DFT results

a dielectric-dependent hybrid+SOC predicts that β-In0.25Ga1.75O3/β-AlIn0.5Ga0.5O3 on β-Ga2O3(−201) has a CBO (β-AlIn₀.₅Ga₀.₅O₃ − β-In₀.₂₅Ga₁.₇₅O₃) of 0.329 eV, a calculated bandgap of β-In₀.₂₅Ga₁.₇₅O₃ of 4.871 eV and a calculated bandgap of β-AlIn₀.₅Ga₀.₅O₃ of 5.128 eV.

HSE06+SOC predicts that the interface of ZnSe with In₀.₄₃₇₅Ga₀.₅₆₂₅As₀.₃₁₂₅P₀.₆₈₇₅ on Ge(110) (remark: this method failed a lab check: barrier for electrons) has a CBO (In₀.₄₃₇₅Ga₀.₅₆₂₅As₀.₃₁₂₅P₀.₆₈₇₅ − ZnSe) of -0.022 eV.

HSE06+SOC predicts that InAs0.8125P0.1875/InAs0.6875P0.3125 on GaSb(001) has a CBO (InAs₀.₆₈₇₅P₀.₃₁₂₅ − InAs₀.₈₁₂₅P₀.₁₈₇₅) of 0.054 eV, a VBO (InAs₀.₈₁₂₅P₀.₁₈₇₅ − InAs₀.₆₈₇₅P₀.₃₁₂₅) of 0.025 eV, a calculated bandgap of InAs₀.₈₁₂₅P₀.₁₈₇₅ of 0.393 eV and a calculated bandgap of InAs₀.₆₈₇₅P₀.₃₁₂₅ of 0.472 eV.

a dielectric-dependent hybrid+SOC gives SrZrO3/BiYO3 on SrZrO3(001) (remark: this method failed a lab check: barrier for electrons) a CBO (BiYO₃ − SrZrO₃) of -0.873 eV.

HSE06+SOC predicts that In0.1875Al0.125Ga0.6875As0.375P0.625/GaAs on GaAs(001) has a CBO (GaAs − In₀.₁₈₇₅Al₀.₁₂₅Ga₀.₆₈₇₅As₀.₃₇₅P₀.₆₂₅) of -0.239 eV, a VBO (In₀.₁₈₇₅Al₀.₁₂₅Ga₀.₆₈₇₅As₀.₃₇₅P₀.₆₂₅ − GaAs) of -0.275 eV, a calculated bandgap of In₀.₁₈₇₅Al₀.₁₂₅Ga₀.₆₈₇₅As₀.₃₇₅P₀.₆₂₅ of 1.82 eV and a calculated bandgap of GaAs of 1.30 eV.

a dielectric-dependent hybrid+SOC predicts that the interface of PbSnO₃ with SrSnO₃ on Ba₀.₅Pb₀.₅Hf₀.₇₅Ti₀.₂₅O₃(001) (remark: this method failed a lab check: barrier for electrons) has a CBO (SrSnO₃ − PbSnO₃) of -0.0502 eV.

HSE06+SOC predicts that In0.3125Ga0.6875As/GaAs0.125P0.875 on GaAs(001) has a CBO (GaAs₀.₁₂₅P₀.₈₇₅ − In₀.₃₁₂₅Ga₀.₆₈₇₅As) of 0.370 eV, a VBO (In₀.₃₁₂₅Ga₀.₆₈₇₅As − GaAs₀.₁₂₅P₀.₈₇₅) of 0.367 eV, a calculated bandgap of In₀.₃₁₂₅Ga₀.₆₈₇₅As of 0.878 eV and a calculated bandgap of GaAs₀.₁₂₅P₀.₈₇₅ of 1.61 eV.

HSE06+SOC predicts that In0.8125Ga0.1875As/Al0.375Ga0.625As0.1875Sb0.8125 on InAs(110) has a CBO (Al₀.₃₇₅Ga₀.₆₂₅As₀.₁₈₇₅Sb₀.₈₁₂₅ − In₀.₈₁₂₅Ga₀.₁₈₇₅As) of 1.083 eV, a VBO (In₀.₈₁₂₅Ga₀.₁₈₇₅As − Al₀.₃₇₅Ga₀.₆₂₅As₀.₁₈₇₅Sb₀.₈₁₂₅) of -0.351 eV, a calculated bandgap of In₀.₈₁₂₅Ga₀.₁₈₇₅As of 0.213 eV and a calculated bandgap of Al₀.₃₇₅Ga₀.₆₂₅As₀.₁₈₇₅Sb₀.₈₁₂₅ of 0.945 eV.